[r2SCAN+rVV10] C12H13N5O5 in P21: effective mass of electrons at an angle of 2° to the crystallographic a axis = 0.95 m_e, effective mass of electrons at an angle of 2° to the normal of the ab plane = 4.3 m_e, b-axis electron effective mass = 6.1 m_e
[r2SCAN+U] BiMnO(PO4) in P-1: m_e* (12° from [1−10]) = 0.88 m_e, m_e* (16° from [10−1]) = 1.9 m_e, m_e* (19° from [111]) = 2.6 m_e
[r2SCAN+rVV10] BaSrCa₂Sb₂O in I4mm: electron mass m* in the basal (ab) plane = 0.16 m_e, electron effective mass along c = 1.1 m_e
[r2SCAN+rVV10] K2GeSe3 in P-1: effective mass of electrons at an angle of 7° to the crystallographic c axis = 0.68 m_e, m_e* (19° from [11−1]) = 1.7 m_e, m_e* (16° from [1−10]) = 3.5 m_e
[DFT (r2SCAN)] Sr₂NF in R3m: electron mass m* in the basal (ab) plane = 0.34 m_e, electron effective mass along c = 0.45 m_e
[DFT (r2SCAN)] kilchoanite (Ca₃Si₂O₇): electron effective mass along c = 0.51 m_e, m_e* along a = 0.53 m_e, b-axis electron effective mass = 0.56 m_e
[r2SCAN+rVV10] C17H12BrNO in P-1: conduction-band effective mass 5° off the bc-plane normal = 4.0 m_e, m_e* (3° from [01−1]) = 6.6 m_e, effective mass of electrons (27° from the normal to the a–c plane) = 13 m_e
[r2SCAN+rVV10] BaSr(CN₂)I₂ in Cm: b-axis electron effective mass = 0.54 m_e, electron effective mass along c = 0.79 m_e, m_e* (⊥ bc) = 2.3 m_e
[r2SCAN+rVV10] Sr2SBr2 in P-3m1: electron mass m* in the basal (ab) plane = 0.53 m_e, electron effective mass along c = 0.94 m_e
[DFT (r2SCAN)] Ba₂Cu₃O₅ in Cmmm: m_e* along a = 1.5 m_e, b-axis electron effective mass = 11 m_e
[r2SCAN+rVV10] K2InNpBr8 in P2/m: b-axis electron effective mass = 0.43 m_e, m_e* (14° from [101]) = 1.2 m_e, m_e* (12° from [10−1]) = 3.0 m_e
[r2SCAN+rVV10] TlInPo₂ in I4/mcm: electron mass m* in the basal (ab) plane = 0.18 m_e, electron effective mass along c = 0.11 m_e
[r2SCAN+rVV10] K2PdI2Br2 in Pmm2: b-axis electron effective mass = 0.44 m_e, electron effective mass along c = 0.48 m_e, m_e* along a = 4.8 m_e
[r2SCAN+rVV10] CsGe₂Cl₅ in I4/mcm: electron mass m* in the basal (ab) plane = 0.33 m_e
[DFT (r2SCAN)] V₂S₃ in P2₁/m: b-axis electron effective mass = 2.3 m_e, effective mass of electrons at an angle of 8° to the crystallographic c axis = 6.0 m_e, conduction-band effective mass 8° off the bc-plane normal = 11 m_e
[r2SCAN+rVV10] RbKSn₂Br₆ in R3: electron mass m* in the basal (ab) plane = 1.1 m_e, electron effective mass along c = 0.93 m_e